DFT results

r2SCAN gives rhombohedral Ba6Sr8Ir [No. 148] a density of 3.33 g/cm³.
r2SCAN predicts that YZr11N16 [Pm] has a density of 6.17 g/cm³, an energy above competing phases of 68 meV/atom, a cohesive energy of 6.86 eV/atom and a states at Fermi level of 0.23 per eV per atom.
r2SCAN predicts that rhombohedral ScTiFeCo3GaAl [No. 160] has a density of 6.74 g/cm³, an energy above competing phases of 138 meV/atom, a cohesive energy of 4.64 eV/atom and a states at Fermi level of 0.30 per eV per atom.
a learned potential gives melt-quenched amorphous aluminum silicon strontium oxynitride (Al0.47Si0.38Sr0.15O0.859N0.504) a density of 3.159 g/cm³, a number density of 78.459 atoms/nm³ and a mean coordination of the cations of 4.562.
r2SCAN gives tetragonal Cr2IrAu5 [No. 139] a density of 16.29 g/cm³, a mean distance to the nearest neighbour of 2.844 Å, a lattice constant a of 5.688 Å, a lattice constant c of 8.071 Å, a mean distance from Ir to its 12 nearest neighbours of 2.847 Å and a mean distance from Au to its 12 nearest neighbours of 2.847 Å.
r²SCAN+rVV10 gives monoclinic LiCd2AlS4 [No. 4] a density of 3.63 g/cm³ and a cohesive energy of 3.61 eV/atom.
r²SCAN+rVV10 gives amorphous Si53Y30Al17 oxide (remark: a learned potential made the glass) a density of 3.37 g/cm³.
r2SCAN gives trigonal NaNi9Al10 [No. 156] (no spin) a density of 5.14 g/cm³, a cohesive energy of 4.49 eV/atom and a states at Fermi level of 0.429 per eV per atom.